Computed values

According to r²SCAN, TlAgCd2F8 (space group Pmmm) has an average volume per atom of 14 Å³/atom.
At the r2SCAN+rVV10 level, CaPb2I6 (space group R-3m) shows an E(VB) − E(VB−1) of 0.06 eV.
According to MPB, on r2SCAN with the gap of HSE06, MgSb2Se2S2 (space group Pnma) has a minimum pitch between two waveguides at 1310 nm of 895 nm.
According to r²SCAN, Sr3In2Ga9 (space group Immm) has an unscreened plasma frequency of 4.65 eV, an RMS Fermi velocity of 7.50 ×10⁵ m/s, a figure of merit ρ0λ of 18.2 ×10⁻¹⁶ Ω m², a ħω_p,min of 4.23 eV, a Drude plasma energy (maximum over directions) of 4.99 eV and a ρλ product along the best axis of 16.9 ×10⁻¹⁶ Ω m².
According to r²SCAN, Ti4RuGe (space group C2/m) has an average volume per atom of 16 Å³/atom.
At the r²SCAN level, TiTaRh2 (space group P4/mmm) shows a real part of the dielectric function at 633 nm of 1.6 and an absorptive part ε2 of the complex permittivity for 633 nm light of 26.
According to r²SCAN, MnFeCo2 (space group P4/mmm) has an elastic shear modulus of 119 GPa, a Young's modulus (Y) of 295 GPa, a negative ratio of transverse to axial strain of 0.24, a ρ_calc of 8.22 g/cm³, a bulk modulus (K) of 190 GPa and an A^U of 0.40.
At the r2SCAN+rVV10 level, LaSbOTe2 (space group P4/nmm) shows a quasi-static Q_LSPR (−ε1/ε2) at 633 nm of 0.15, a percentage of solar radiation absorbed by an opaque slab of 46 %, an energy width ΔE of the hyperbolic window of 0.65 eV and an average imaginary part of the interband relative permittivity (800–2500 nm) of 45.
At the r2SCAN+U level, CuZnFe4O8 (space group R3m) shows a formation energy of -1.5 eV atom⁻¹.
At the PBEsol level, LaZrAgN (space group Cmcm) (-1% biaxial strain in the (100) plane) shows an average volume per atom of 19 Å³/atom.
At the r2SCAN with HSE06 band edges level, N vacancy in Mg3MoN4 (space group Pmn21) (site 4b at 0.23 0.68 0.6, in equilibrium with the phases into which the crystal would decompose) (remark: further charges may be stable) shows an energy of formation for net charge +3 with the electron chemical potential at the VBM of -0.69 eV, an energy of formation for net charge +2 with the electron chemical potential at the VBM of -0.90 eV, an energy of formation for net charge +1 with the electron chemical potential at the VBM of -0.04 eV, an energy of formation for net charge 0 with the electron chemical potential at the VBM of 3.03 eV, an energy of formation for net charge -1 with the electron chemical potential at the VBM of 6.63 eV and an energy of formation for net charge -2 with the electron chemical potential at the VBM of 11.26 eV.
According to r2SCAN+SOC, Zn2V3O8 (space group P63mc) has a mL(V) with spins along the c direction of -0.011 μ_B and a vanadium orbital moment m_orb for S ∥ a of -0.021 μ_B.
At the r²SCAN level, Na3Li2IO6 (space group C2/m) shows an I NQCC (absolute value) of 48.3 MHz and a frequency of the uppermost I NQR line of 14.5 MHz.
According to r²SCAN, FeRhPd6 (space group Fm-3m) has a largest atomic magnetic moment of 3.63 μ_B, a magnetic polarization J of 0.68 T, a magnitude of the spin polarisation of the Fermi-level density of states of 69 % and an energy of the lowest non-ferromagnetic order relative to the ferromagnetic state of 97 meV per magnetic atom.
According to r2SCAN+SOC, holes in BaGeTeO6 (space group P-31c) (remark: The holes are so heavy that they may hop rather than move in bands, which the calculation assumes) has a maximum PF/τ at 300 K of 16 ×10¹⁰ W/(m K² s), a maximum PF/τ at 600 K of 16 ×10¹⁰ W/(m K² s) and a maximum PF/τ at 900 K of 15 ×10¹⁰ W/(m K² s).
At the r2SCAN+U level, LaCrSeO6 (space group P-31c) shows an electron DOS mass mde of 4.5 m_e, an effective density of states in the conduction band at 300 K of 2.4e+20 cm⁻³, a gap to the next-higher conduction band in the same spin channel of 0.06 eV, a mh* of 14 m_e, a hole DOS effective mass of 12 m_e and a Nv at 300 K of 1.1e+21 cm⁻³.